Computed values

At the r2SCAN meta-GGA level, K2NaMnH6 in P-3m1 shows a unit cell volume (10 atoms) of 162.0 Å³.